First-principles data

DFT-PBEsol gives hcp nickel (space group P63/mmc, No. 194) a volume of the unit cell of 20.82 Å³ and a number of atoms in the cell of 2.